Calculated properties

## ML WSe₂ in contact with Mg(101̄0)
r²SCAN+rVV10 with HSE06 band edges results
remark: this method failed a lab check: a barrier's change between two contacts, against spectra
n-type Schottky barrier height: 0.513 eV
p-type Schottky barrier height: 1.236 eV